{"compound": "monoclinic LiBa24Sb6I29", "space_group": "Cm, No. 8", "method": "r²SCAN", "conventional cell volume (Z = 2) [Å³]": 6217}
{"compound": "monoclinic Na6AsPS8", "space_group": "Pm, No. 6", "method": "N12", "volume of the conventional unit cell [Å³]": 415.1, "number of formula units Z": 1, "volume per atom [Å³]": 25.94}
{"compound": "orthorhombic RuIrO4", "space_group": "Cmmm, No. 65", "method": "GGA-PBEsol", "unit cell volume [Å³]": 125.4, "number of atoms in the cell": 12}
{"compound": "rhombohedral NaScTi2O6", "space_group": "R3, No. 146", "method": "r²SCAN", "unit cell volume (hexagonal axes) [Å³]": 333.3, "number of atoms in the cell": 30, "volume per atom [Å³]": 11.11}